tetragonal ErPaV2O8 (space group #82) was studied in HSE06 hybrid DFT (remark: 4f levels left out), where its computed band gap equals 2.22 eV.
Within r2SCAN meta-GGA, cubic NbV2Al (space group #225) is found to have an electrons per atom (filled shells, Nb 4d) of 4.5, a band centre from the valence band top (filled shells, Nb 4d) of -1.70 eV, an electrons per atom (filled shells, V 3d) of 3.9, a band centre from the valence band top (filled shells, V 3d) of -1.26 eV, an electrons per atom (filled shells, Al 3p) of 2.6 and a band centre from the valence band top (filled shells, Al 3p) of -2.25 eV.
tetragonal RhGe2 (space group #140) was studied in optB88-vdW, where its volume equals 16.7 Å³/atom.
rhombohedral ordered Mg0.8Zn0.2S (space group #160) was studied in DFT (PBEsol), where its static permittivity equals 7.2.